Calculated properties

[r2SCAN+U] Ag2Ni3F8 (C2/m), for T = 300 K: third-order force as a percentage of the second-order force for classical thermal displacements = 24, percent of heat-carrying phonon scattering due to four-phonon processes = 12, 100 × κ_C/(κ_P + κ_C) = 16